When Tl2BiSbO4 (C2) is calculated with r2SCAN+rVV10, the cell volume is 320.6 Å³ and the number of formula units Z is 2. When CdZn₅O₆ (P3m1, trigonal) is calculated with MACE-MPA-0 (machine-learned potential), the volume of the conventional unit cell is 157.2 Å³ and the number of atoms in the cell is 12. When SrCu₂GeS₄ (P3₂21, trigonal) is calculated with DFT-PBEsol, the cell volume (Z = 3) is 482.0 Å³. We ran HSEsol on Ca2PbWO6 (C2/m) and found that its unit cell volume is 277.7 Å³ and its number of atoms in the cell is 20. We ran r2SCAN+rVV10 on CsNaPtCl6 (P312) and found that its unit cell volume (Z = 1) is 289.4 Å³. We ran optB88-vdW on LiCdBr3 (C2/m) and found that its conventional cell volume is 594.6 Å³ and its number of atoms in the cell is 20. When ZrTaC₂ (P4/mmm, tetragonal) is calculated with r2SCAN+D3(BJ)-ATM, the unit cell volume is 47.61 Å³ and the number of formula units Z is 1. When Mg2In2Se5 (R3m) is calculated with r2SCAN+U+rVV10, the cell volume V (hexagonal axes, Z = 12) is 2887 Å³.